{"compound": "Ni4Sb3Te5", "space_group": "R3", "method": "r2SCAN+rVV10", "net magnetic moment [μB/formula unit]": 0.00}
{"compound": "Zr4Te9", "space_group": "R-3m", "method": "r2SCAN+rVV10", "net magnetic moment [μB/formula unit]": 0.00}
{"compound": "ZrGa2Cl6", "space_group": "P21/c", "method": "r2SCAN+rVV10", "net magnetic moment [μB/formula unit]": 0.00}
{"compound": "BiPdCe", "space_group": "F-43m", "method": "r²SCAN", "net magnetic moment [μB/formula unit]": 0.00}
{"compound": "Ru2CuI6", "space_group": "Cm", "method": "r²SCAN", "remark": "the magnetic order is undecided", "net magnetic moment [μB/formula unit]": 1.0}
{"compound": "hexagonal GeSe", "method": "optB86b-vdW", "net magnetic moment [μB/formula unit]": 0.00}
{"compound": "VMnInF6", "space_group": "P-31c", "method": "WC", "remark": "another spin order may be lower", "net magnetic moment [μB/formula unit]": 7.00}
{"compound": "Fe2TaW", "space_group": "Fm-3m", "method": "PBEsol", "remark": "another spin order may be lower", "net magnetic moment [μB/formula unit]": 2.68}
{"compound": "Mg16Ca7LiF48", "space_group": "P1", "method": "r2SCAN0", "remark": "the magnetic order is undecided", "net magnetic moment [μB/formula unit]": 1.00}
{"compound": "AgAu4Mn", "space_group": "P4/mmm", "method": "HSE06", "remark": "not the ground state", "net magnetic moment [μB/formula unit]": 4.57}
{"compound": "InRhSb2", "space_group": "P21/c", "method": "r2SCAN+rVV10", "net magnetic moment [μB/formula unit]": 0.00}
{"compound": "Sn2TaHf5B", "space_group": "Amm2", "method": "r²SCAN", "net magnetic moment [μB/formula unit]": 0.00}